Computed values

Formula, Space group, Method, Volume of the conventional unit cell (Z = 2) [Å³], Volume per atom [Å³]
BiNiAtO6, P-31c, r2SCAN+U, 243.7, 13.54